| Crystal | Symmetry | Theory | net magnetic moment μ [Bohr magnetons per atom] |
|---|---|---|---|
| NaPb2SbS4 | Fmm2 | r2SCAN | 0.00 |
| Cu2SiTe3 | Cc | r2SCAN | 0.00 |
| Tl2SeBr6 | I4/m | r²SCAN+rVV10 | 0.00 |
| LuNi2B2 | C2/c | r2SCAN | 0.00 |
| Ba3Hf3Ge2S11 | P-1 | r²SCAN+rVV10 | 0.00 |
| LiGaSi2N4 | I-4 | r2SCAN | 0.00 |
| Sr3CaMn4O12 | C2 | r2SCAN | 0.60 |
| NaTi2N3 | Cmc2_1 | r²SCAN+rVV10 | 0.00 |
| CaHgO2 | P63/mmc | r2SCAN | 0.00 |
| Hf2TcOs | Fm-3m | r2SCAN | 0.00 |
| KIn(CO3)2 | R-3 | HSE06 | 0.00 |
| ordered CuSe0.5S0.5 | P-6m2 | vdW-DF3-opt2 | 0.00 |